Computed values

At the PET-OMat-S (machine-learned potential) level, BeGeAs2 (space group I-42d) shows a cell volume per atom of 20.3 Å³ per atom.
According to HSE06, the (0 1 0) surface plane of monoclinic Cu6Zn3Sn3Se4S8 (space group Cm) (outermost layer Cu2S2 (out of Cu6S6), subsurface Zn3Sn3Se4S2, from the bulk band edges) has a surface ionization energy of 5.65 eV.
At the r2SCAN level, orthorhombic Li2AgPS4 (space group Pmn2_1) shows a cell volume per atom of 20.1 Å³ per atom.
According to r2SCAN shifted to the HSE06 gap, trigonal AcScIrO6 (space group P312) has a calculated absorption onset relative to the band gap of 0.08 eV, an optical absorption edge at 10 μm⁻¹ (direct transitions only) of 2.35 eV, a direct absorption coefficient at 589 nm of 0.00 per μm and a photovoltaic efficiency limit of a 0.5 μm film from direct optical transitions of 16.9 %.
At the r2SCAN level, MgRuZn3 (space group P2/m) shows an average Bader charge of Mg of 1.58 e, an average Bader charge of Ru of -1.01 e and an average Bader charge of Zn of -0.19 e.
At the r2SCAN+rVV10 level, monoclinic CaY2Te4 (space group P2/m) shows a cell volume per atom of 34.2 Å³ per atom.
At the PBEsol level, rhombohedral Rb2LuGaBr6 (space group R-3) shows a cell volume per atom of 34.9 Å³ per atom.
At the G0W0@r2SCAN level, triclinic LiCdBO3 (lithium cadmium borate) (space group P-1) shows a calculated G₀W₀ quasiparticle band gap of 5.18 eV.
At the r2SCAN level, monoclinic Nd5Tc2O12 (space group C2/m) shows a total magnetization excluding 4f moments of 0.00 μB per formula unit.
According to r2SCAN, orthorhombic Ti3BeP2 (space group Pnma) has a formation energy of -1.08 eV/atom.
At the r2SCAN level, monoclinic Y2Pd2Sn (space group C2/c) shows a mean Bader basin volume V_Bader of Y of 16.3 Å3, a mean Bader basin volume V_Bader of Pd of 24.3 Å3 and a mean Bader basin volume V_Bader of Sn of 28.2 Å3.
According to r2SCAN, the (1 0 0) surface plane of orthorhombic Y2Cu2O5 (space group Pna2_1) (outermost layer half a layer of O, subsurface Cu, Y, half a layer of O and O) has a local moment on the copper atoms nearest the surface of 0.54 μB.
According to r2SCAN, the (1 1 0) surface plane of cubic CsY(SeO3)2 (space group Pa-3) has a surface formation energy of 0.65 J m-2.
According to Stillinger-Weber (force field), HgZn7S6Se2 (space group P3m1) has a lowest optical phonon frequency at Γ (imaginary shown as negative) of 27.15 cm^-1.
At the r2SCAN+U level, BaSr7Mn3Ti5O24 (space group Cm) shows a per-atom electron population of the occupied O(2p) states of 5.1 and an O 2p-band center vs. VBM (occupied states) of -2.33 eV.
At the r2SCAN level, tetragonal La2MnIn8 (space group P4/mmm) shows a magnitude of the Mn quadrupole coupling constant of 7.94 MHz and a max. NQR freq. (Mn) of 2.38 MHz.
According to vdW-DF2, Mg2Cd3STe4 (space group Cm) (remark: doubtful) has a hole effective mass (harmonic mean over directions) of 0.266 mₑ.
At the r2SCAN level, the (0 1 0) surface plane of monoclinic Ba2ZnSi2O7 (space group C2/c) (outermost layer 2 Ba, subsurface 2 O) shows a Δz of surface Ba (positive away from the slab center) of -0.36 angstrom.
According to r2SCAN, tetragonal Be4B (tetraberyllium boride) (space group P4/nmm) (remark: metallic, and in good metals electrons carry most of the heat) has a B/G of 0.88, a compressional wave velocity of 13.4 km s⁻¹, a sound velocity v_T (shear mode) of 8.99 km s⁻¹, an average speed of sound of 9.82 km s⁻¹, a Debye temperature θ_D of 1471 K and a lower limit of lattice thermal conductivity of 4.4 W/mK. In experiments on it, the longitudinal speed of sound is 12.75 km/s (ceramic, contains BeO and BeB2 impurities, some porosity) and the transverse speed of sound is 8.38 km/s (ceramic, contains BeO and BeB2 impurities and some porosity).
According to r2SCAN+rVV10, tetragonal S4N2 (tetrasulfur dinitride) (space group P4_2nm) has an effective mass of conduction electrons within the a–b plane of 1.4 mₑ and a m_e*[001] of 2.8 mₑ.
According to r2SCAN with HSE06 band edges, the Ti vacancy (VTi) in half-Heusler titanium cobalt antimonide has a 0–0 transition energy for hole capture starting from charge state -3 of 0.94 eV, a Franck–Condon relaxation energy on hole trapping by the -3 charge state of 0.17 eV, an average phonon energy for hole capture in charge state -3 of 28 meV, a lower limit on the Huang–Rhys factor for hole capture by a center of charge -3 of 6.1, a classical hole capture barrier (q = -3) of 0.88 eV and an emission peak energy for radiative hole capture in charge state -3 of 0.77 eV.
At the r2SCAN+rVV10 level, amorphous Zr37Y33La30 oxide (remark: a learned potential made the glass) shows a mass per unit volume of 5.607 g cm⁻³, a Young modulus of 115.838 GPa, a cation coordination number (mean) of 6.425, a mean bond distance of 2.294 angstrom and an energy of formation from the elements of -3.750 eV/atom.
According to r2SCAN, Eu(BH4)2 (space group Pbcn) has a max. phonon frequency of 2461 cm^-1 and a maximum longitudinal phonon frequency at the Gamma point of 2461 cm^-1.
According to r2SCAN, CuV2Te4 (space group C2/m) (remark: the magnetic order is undecided) has a highest magnetic moment on any atom of 1.98 μB, a magnetisation μ_0M of 0.27 T, a Fermi-level spin polarization magnitude of 14 % and a FM stabilisation energy against the most favourable competing order of 2 meV per magnetic atom.